NiAs-type titanium arsenide (space group P6$_{3}$/mmc), oxygen interstitial defect; r²SCAN; binding energy of one added O atom: 1.48 eV; volume that one added O atom takes up: 7.3 Å³; change of the cell's net moment with one O atom added: 0.00 μB